Calculations on SrLaNi₄ (F4̄3m) with r²SCAN+rVV10 yield a volume of the conventional unit cell (24 atoms) of 387.5 Å³ and a volume per atom of 16.14 Å³. Calculations on ZnB₄Ge (Pmmm) with PBEsol yield a unit-cell volume of 56.92 Å³ and a number of atoms in the cell of 6. Calculations on ZrTiGa (P63/mmc) with PBEsol yield a volume of the conventional unit cell (6 atoms) of 106.0 Å³. With AM05, we obtain for Ca3Ag2Si (P4/mmm) a unit cell volume of 140.1 Å³ and a number of formula units Z of 1. Calculations on LuAlSi (P6̄m2) with r2SCAN yield a volume of the unit cell (3 atoms) of 56.31 Å³ and a volume per atom of 18.77 Å³. Calculations on CaMnP₄O₁₂ (C2/c) with r²SCAN+U yield a volume of the conventional unit cell (Z = 4) of 964.1 Å³. Calculations on NbP (Fm3̄m) with PBEsol yield a cell volume of 128.0 Å³, a number of formula units Z of 4 and a volume per atom of 16.00 Å³. Calculations on Ba₂Ir₂Zn₃Ga (Cm) with r2SCAN yield a cell volume of 367.8 Å³, a number of atoms in the cell of 16 and a volume per atom of 22.99 Å³.